Simulation summary

r²SCAN run on layered alpha-lithium metaaluminate, +0.8% biaxial strain in the (11-20) plane finished: strain energy E_s = 0.918 meV/atom, average in-plane stress (tensile positive) = 2.911 GPa
GGA-PBE run on rock-salt NaF (space group Fm-3m), +1% uniaxial strain along [111] finished: strain energy E_s = 0.276 meV/atom, uniaxial stress (tension positive) = 0.682 GPa
GGA-PBE run on CaNa₄CS (space group P6̄m2, no. 187), +3% shear strain between [11-20] and [0001] finished: strain energy E_s = 0.475 meV/atom, shear stress = 0.214 GPa
r²SCAN run on SiC2 (space group P-3m1), -1% biaxial strain in the (0001) plane finished: strain energy E_s = 3.754 meV/atom, average in-plane stress (tensile positive) = -6.258 GPa
WC run on beta-dimagnesium silicide, +1.6% uniaxial strain along [111], other dimensions held finished: strain energy E_s = 1.889 meV/atom, uniaxial stress (tension positive) = 1.776 GPa
MACE-MPA-0 (machine-learned potential) run on Cu3Au-type Rh₃Hf, -3.6% biaxial strain in the (001) plane finished: strain energy E_s = 38.16 meV/atom, average in-plane stress (tensile positive) = -11.84 GPa
non-SCC DFTB (tight binding) run on w-boron nitride (space group P6₃mc, no. 186), -3.6% biaxial strain in the (10-10) plane, other dimensions held finished: strain energy E_s = 43.12 meV/atom, average in-plane stress (tensile positive) = -33.40 GPa
GGA-PBEsol run on antifluorite dilithium selenide, -2% uniaxial strain along [111] finished: strain energy E_s = 1.499 meV/atom, uniaxial stress (tension positive) = -1.390 GPa
r²SCAN run on ZnHgSSe (space group R3m, no. 160), -3.6% uniaxial strain along [0001] finished: strain energy E_s = 8.677 meV/atom, uniaxial stress (tension positive) = -2.982 GPa
r²SCAN run on NiSi₃P₄ (space group I4̄2m, no. 121), +1% biaxial strain in the (001) plane finished: strain energy E_s = 1.975 meV/atom, average in-plane stress (tensile positive) = 1.857 GPa
GGA-PBE run on ordered Si₀.₅Ge₀.₂₅Sn₀.₂₅ (space group P4̄m2, no. 115), -0.5% biaxial strain in the (001) plane finished: strain energy E_s = 0.495 meV/atom, average in-plane stress (tensile positive) = -0.584 GPa
GGA-PBE run on ordered Hf₀.₅Ti₀.₅Se₂, ultrathin sheet, +4% uniaxial strain along a shortest lattice vector finished: strain energy E_s = 10.10 meV/atom, in-plane uniaxial stress (+ tensile, − compressive) = 2.208 N/m